At the linear response in r2SCAN level, Tc<sub>2</sub>Sc<sub>5</sub>C<sub>7</sub> in Cmmm, #65 shows a λ of 0.22.